Computed values

formula  space group  functional  remark  result
SrCr2O4  P2/c  r2SCAN+U  -  total magnetic moment 0.00 μB/formula unit
BaSrBiInO6  No. 7  r2SCAN  -  total spin moment 0.00 μB/formula unit
MnFeAs  P-62m  HSE06  other calculations of this phase find no net moment  total magnetic moment 5.84 μB per formula unit
CsGaP  No. 71  r2SCAN  -  magnetic moment per formula unit 0.00 μB
Fe2Ni2In  No. 166  HSE12s  another spin order may be lower  magnetic moment per formula unit 8.92 μB
MgLi5Mn3Ni3  No. 44  HSE06  another spin order may be lower  total spin moment per formula unit 14.14 μB
Ba3Sb2O3  No. 148  r2SCAN  -  total magnetic moment 0.00 μB per formula unit
GaNi3  Pm-3m  LDA  -  magnetic moment 0.00 μB/formula unit
delafossite CuAlO2  No. 166  r2SCAN+rVV10  -  magnetic moment per formula unit 0.00 μB
ScHfCu  No. 12  r2SCAN  -  total spin moment 0.7 μB per formula unit
Fe3GaAl2  No. 123  LDA  other calculations of this phase find no net moment  total magnetic moment per formula unit 1.91 μB
Te2Cl  No. 62  r2SCAN+rVV10  -  net moment 0.00 μB per formula unit
rutile VO2  -  r2SCAN  -  total magnetic moment 1.00 μB/formula unit
LaCuTeSe  No. 14  r2SCAN+rVV10  -  magnetic moment 0.00 μB per formula unit
GeTeSe  No. 24  r2SCAN+rVV10  -  net magnetic moment per formula unit 0.00 μB
SnS2  R-3m  r2SCAN+rVV10  -  net magnetic moment 0.00 μB/formula unit
Zr3As2  No. 62  r2SCAN  -  magnetic moment per formula unit 0.00 μB
CuBe2GaTe4  No. 82  r2SCAN  -  total magnetic moment 0.00 μB/formula unit
V4Ge2C3  No. 194  r2SCAN  -  net moment per formula unit 0.00 μB
PdPtNi3  No. 6  MS1  another spin order may be lower  net moment 3.42 μB/formula unit
Mn3HgSTe3  No. 156  PBEsol  another spin order may be lower  net magnetic moment per formula unit 14.68 μB
Fe2Ir  No. 12  optB88-vdW  -  magnetic moment per formula unit 4.61 μB
Nb2CrFe2Ru  No. 12  r2SCAN  doubtful; another spin order may be lower  net magnetic moment 2.63 μB/formula unit
Ni2TiIn  No. 225  r2SCANh  -  total spin moment 0.00 μB/formula unit